AgSiBO4 (I-4); r2SCAN; refractive index n_⊥ for polarisation normal to c: 1.744; refractive index n_c (E ∥ c): 1.728
GaAl3N4 (P-43m); r2SCAN; volume per atom: 11 Å³/atom
ScAgZnSn (Pmmm); r2SCAN; DOS at E_F with SOC: 0.48 per eV per atom
Ti2RhPdCu2Al2 (P-4m2); r2SCAN; unscreened Drude plasma frequency ħω_p: 3.20 eV; ħω of the lowest plasmon: 15.89 eV; plasmonic quality factor −ε_1/ε_2 at 633 nm: 0.07; solar-weighted absorptance of an optically thick sample: 47 %; fraction of daylight transmitted by a 10-nm-thick film: 30 %; hyperbolic bandwidth: 0.00 eV
RbCeMnSe3 (Cmcm); r²SCAN+rVV10; centroid of the occupied Mn 3d PDOS (E_VBM = 0): -3.66 eV; per-atom electron population of the occupied Se(4p) states: 4.8; centroid of the occupied Se 4p PDOS (E_VBM = 0): -2.93 eV
Sc2MnIn (P4/mmm); r2SCAN; μ_0M: 0.42 T; spin polarization of the density of states at the Fermi level: -40 %
CaZn2P2 (P-3m1), hole carriers; HSE06 + spin-orbit coupling; thermopower S with 1e+18 carriers/cm³ at 300 K: 438 μV/K; thermopower S with 1e+19 carriers/cm³ at 300 K: 251 μV/K; thermopower S with 1e+20 carriers/cm³ at 300 K: 108 μV/K; thermopower S with 1e+21 carriers/cm³ at 300 K: 31 μV/K
C11H8N4O7 (P-1); r²SCAN+rVV10; splitting of the top two valence bands: 0.47 eV